Simulation summary

Compound	Symmetry	System	Theory	Result
Ti4PAsBiSb	No. 10	-3% biaxial strain in the (001) plane	DFT (r2SCAN)	lowest zone-centre optic mode frequency (negative when imaginary) 72.62 cm⁻¹
ZrNb2CN2	No. 139	-	DFT-PBEsol	lowest zone-centre optic mode frequency (negative when imaginary) 135.8 cm⁻¹
Ta2Nb2CN	No. 156	+2% biaxial strain in the (11-20) plane	DFT (r2SCAN)	lowest zone-centre optic mode frequency (negative when imaginary) 65.15 cm⁻¹
indium gallium sulfide InGaS2	No. 160	on the lattice of InGaSe2	rVV10	lowest zone-centre optic mode frequency (negative when imaginary) 13.07 cm⁻¹
vanadium tantalum titanium carbide V3Ta2TiC6	No. 99	-	SevenNet-0 (machine-learned potential)	lowest zone-centre optic mode frequency (negative when imaginary) 52.72 cm⁻¹
L12 NbIr3	-	+2% uniaxial strain along [111]	hybrid DFT (HSE06)	lowest zone-centre optic mode frequency (negative when imaginary) 129.8 cm⁻¹
CaZrBi2	R-3m	-1.2% uniaxial strain along [1-100]	DFT (r2SCAN)	lowest zone-centre optic mode frequency (negative when imaginary) 86.47 cm⁻¹
copper aluminum gallium sulfide Cu4AlGaS6	No. 8	+2.4% biaxial strain in the (001) plane	DFT (r2SCAN)	lowest zone-centre optic mode frequency (negative when imaginary) 69.39 cm⁻¹
Lu4Pd3PtBi4	P-43m	-	PET-OMat-S (machine-learned potential)	lowest zone-centre optic mode frequency (negative when imaginary) 71.57 cm⁻¹
WPt2Cu	P4/mmm	+1.5% biaxial strain in the (100) plane	PET-OMAD-S (machine-learned potential)	lowest zone-centre optic mode frequency (negative when imaginary) 92.57 cm⁻¹
Ta-W-Mo compound Ta2W2Mo	No. 12	-	DFT-PBEsol	lowest zone-centre optic mode frequency (negative when imaginary) 118.8 cm⁻¹
platinum palladium silicide Pt3PdSi2	No. 21	-	DFT-PBEsol	lowest zone-centre optic mode frequency (negative when imaginary) 92.03 cm⁻¹; EPC constant λ 0.251; conduction-electron mean free path at 300 K 29.64 nm